Calculated properties

ZrNbN (space group P4/nmm) was studied in r2SCAN+DMFT at 600 K with no U on the anions, paramagnetic, from the conductivity under 0.5 eV, where its plasma energy from the DMFT conductivity integrated up to 0.5 eV equals 5.20 eV. Within r2SCAN+DMFT at 600 K with J = 0.3 eV and a fixed double counting, paramagnetic, from the conductivity under 0.5 eV, Mn4Fe2Ga3 (space group No. 164) (j: 0.3, double counting: fixed, bands: r2scan, kelvin: 600, wavelength: 5000) is found to have a plasma energy from the DMFT conductivity integrated up to 0.5 eV of 4.30 eV.